First-principles data

Formula  Symmetry  Method  Valence-band hole effective mass at an angle of 2° to c [mₑ]  Hole effective mass m_h* at 2° from the (100) normal [mₑ]  Effective mass of holes in the b direction [mₑ]
BiLi₅O₅  #12  r2SCAN  0.61  2.5  5.0